Q: What does DFT (r2SCAN) give for orthorhombic MnPd₂Te₂ (space group No. 72)?
A: The plasma frequency ωp is 2.95 eV, the root mean square (RMS) electron velocity on the Fermi surface is 4.36 ×10⁵ m/s, the ρ0λ product is 26.8 ×10⁻¹⁶ Ω m², the minimum unscreened plasma frequency is 1.96 eV, the ωp,max is 3.51 eV and the best-axis ρλ is 20.3 ×10⁻¹⁶ Ω m².

Q: What does DFT (r2SCAN) give for hexagonal Sc₂PdB₃C₃Bi (space group No. 174)?
A: The Λ50 at 300 K (phonon BTE, r2SCAN) is 26.9 nm and the 4-phonon to total scattering rate ratio for heat-carrying modes (phonon BTE, r2SCAN, 300 K) is 5.4 %.

Task: estimate the HSE06 + spin-orbit coupling result for trigonal In₂SeS₂ (space group No. 164).
Answer: undoped electrical conductivity over relaxation time at 600 K 0.0010 ×10¹⁸ per Ω m s and undoped electrical conductivity over relaxation time at 900 K 0.050 ×10¹⁸ per Ω m s

Q: What does r²SCAN shifted to the HSE06 gap give for glaserite-type K₃LuV₂O₈?
A: The ordinary index no at 589 nm (E ⊥ c) is 1.86 and the c-axis refractive index at 589 nm is 1.93.

Q: What does DFT (r2SCAN) give for tetragonal BaTa₅O₈ (space group No. 83)?
A: The Fermi-level DOS including spin-orbit effects is 0.12 per eV per atom.

Task: estimate the DFT (r2SCAN) result for tetragonal Ru₂TaIn (space group No. 123).
Answer: rigidity modulus 103 GPa, Young's modulus E 267 GPa, Poisson's ratio ν 0.30, mass per unit volume 12.8 g/cc, modulus of hydrostatic compression 220 GPa and A^U 0.10

Q: What does DFT (LDA) give for orthorhombic ordered Ge₀.₂₅Sn₀.₅Si₀.₂₅O₂ (space group No. 35)?
A: The hole effective mass mh* harmonically averaged over directions is 1.489 m_0.

Task: estimate the r²SCAN+U result for cubic SrNi₃Pd₄O₁₂ (space group No. 204).
Answer: volume per atom 11 Å³ per atom